Calculated properties

DFT (r2SCAN) run on Y3IrCu2Al3 (P-62m), (0001) surface, ending in Cu2Al3 over Y3Ir finished: workfunction = 4.16 eV
SOGGA run on LuTi2InC (P4/mmm) finished: theoretical bandgap energy = 0.00 eV